DFT results

[DFT-r2SCAN] Ca3Li2N2Na3 [P-4m2]: cell volume V = 252.6 Å³, number of atoms in the cell = 10, volume per atom = 25.26 Å³
[DFT-PBEsol] B2 ScPt [Pm-3m]: cell volume V (Z = 1) = 34.64 Å³